Crystal; Symmetry; Theory; Result
Cu2AmO2(PO4)2; C2/m; DFT-r2SCAN; energy separation to the next valence band of the same spin 0.04 eV
LaOs4As12; Im-3; DFT-r2SCAN; "La 5d PDOS at EF (states/eV/La atom) 0.17; La 4f PDOS at EF (states/eV/La atom) 0.17; Os 5d PDOS at EF (states/eV/Os atom) 0.94; As 4s PDOS at EF (states/eV/As atom) 0.011; As 4p PDOS at EF (states/eV/As atom) 0.37"